First-principles data

compound	space group	theory	remark	result
Nb2Sn intermetallic	Fmmm	HSE06 hybrid DFT	-	volume of the conventional unit cell 226.6 Å³; number of atoms in the cell 12
VNbN2 (vanadium niobium nitride)	P321	MACE-MPA-0 (machine-learned potential)	-	cell volume 126.4 Å³; number of atoms in the cell 12
melilite-type Ba2MgSi2O7	-	SevenNet-0 (machine-learned potential)	-	conventional cell volume 378.8 Å³; number of atoms in the cell 24; volume per atom 15.78 Å³
α-Mg2GeO4	-	HSE06 hybrid DFT	-	unit-cell volume 305.2 Å³; number of formula units Z 4
BiSbS2I2	Pmn21	rev-vdW-DF2	-	unit-cell volume (Z = 2) 362.1 Å³
WNi3Cd2 intermetallic	P4/mmm	DFT (PBEsol)	-	cell volume V (Z = 1) 83.15 Å³
A15 Cr3Ge	-	PET-OMAD-S (machine-learned potential)	-	cell volume V 92.80 Å³; number of formula units Z 2; volume per atom 11.60 Å³
InAl3P2As2	Cm	GFN1-xTB (tight binding)	-	volume of the unit cell 360.9 Å³; number of atoms in the cell 16; volume per atom 22.56 Å³
La6HfO12 (lanthanum hafnium oxide)	R-3	r2SCAN meta-GGA	-	unit cell volume (hexagonal axes, 57 atoms) 929.1 Å³; volume per atom 16.30 Å³
Ga6P5As	C2	HSE06 hybrid DFT	-	unit cell volume (Z = 2) 499.2 Å³; volume per atom 20.80 Å³
Ta2Ru2CN3	C2/m	MACE-MPA-0 (machine-learned potential)	doubtful: it relaxed to a cell whose proportions differ from the given one's by over 8%	volume of the conventional unit cell (16 atoms) 170.8 Å³
RuB (ruthenium boride)	I4_1md	HSE06 hybrid DFT	-	cell volume V (8 atoms) 79.50 Å³
AgPO3	R3m	rev-vdW-DF2	-	cell volume (hexagonal axes, Z = 3) 205.1 Å³; volume per atom 13.67 Å³
Ni3ZnB (nickel zinc boride)	Pm-3m	DFT (PBE)	-	unit cell volume (5 atoms) 55.47 Å³; volume per atom 11.09 Å³
GeSi2O6	C222	DFT-LDA	-	unit-cell volume (Z = 2) 255.4 Å³
Ga3AlPAs3	P3m1	AM05	-	unit-cell volume 177.1 Å³; number of atoms in the cell 8; volume per atom 22.14 Å³
HfZrVGeO8	I-4	DFT (PBEsol)	-	cell volume V (Z = 2) 248.4 Å³; volume per atom 10.35 Å³
HgS2	Pa-3	HSE06 hybrid DFT	-	cell volume V 265.9 Å³; number of atoms in the cell 12
ScZr3N4 (scandium zirconium nitride)	Pm-3m	r2SCAN meta-GGA	-	cell volume V 95.04 Å³; number of formula units Z 1; volume per atom 11.88 Å³
Ba2Gd2O5 (barium gadolinium oxide)	R-3m	r2SCAN meta-GGA	-	volume of the conventional unit cell (hexagonal axes) 462.2 Å³; number of formula units Z 3
Al2PSb	C2/m	HSE06 hybrid DFT	-	unit cell volume (8 atoms) 155.2 Å³
Li2Ba2ZrS5	C2/m	DFT (PBEsol)	-	cell volume V 450.5 Å³; number of atoms in the cell 20; volume per atom 22.53 Å³
Rb2TiMo3O12 (rubidium titanium molybdenum oxide)	R32	r2SCAN meta-GGA	-	conventional cell volume (hexagonal axes, Z = 3) 813.8 Å³
W8Mn intermetallic	I4/mmm	r2SCAN meta-GGA	-	volume of the conventional unit cell 281.0 Å³; number of formula units Z 2; volume per atom 15.61 Å³
Ta2VN5	Cmcm	r2SCAN meta-GGA	-	volume of the conventional unit cell (Z = 4) 390.1 Å³
CaCuBi	P63/mmc	r2SCAN meta-GGA	-	cell volume 149.0 Å³; number of formula units Z 2; volume per atom 24.84 Å³
HfNiGa intermetallic	P-62m	r2SCAN meta-GGA	-	unit cell volume 135.8 Å³; number of atoms in the cell 9; volume per atom 15.09 Å³
La4As (lanthanum arsenide)	Pm-3m	LAK	-	volume of the conventional unit cell (Z = 1) 211.2 Å³
TaNbMo6 intermetallic	P4/mmm	PET-OMat-S (machine-learned potential)	-	unit cell volume 130.5 Å³; number of atoms in the cell 8
InGaSe2	R3m	PBE+D3(BJ)	-	unit cell volume (hexagonal axes, 12 atoms) 321.7 Å³; volume per atom 26.81 Å³
Au	-	optB88-vdW	-	unit cell volume (4 atoms) 71.80 Å³
LaGdPt2Bi2	P-4m2	r2SCAN meta-GGA	-	volume of the unit cell 160.3 Å³; number of atoms in the cell 6